TiCu2Zn [Fm-3m] by r2SCAN with the coupling to phonons → r2SCAN Sommerfeld coefficient 4.53 mJ/(mol K²)
EuSi2O5 [C2/c, #15] by PBE → formation enthalpy -2.7 eV per atom